We ran DFT-PBEsol on the HfCrB4(221) surface (Cmmm, no. 65) and found that its work function Φ is 4.53 eV.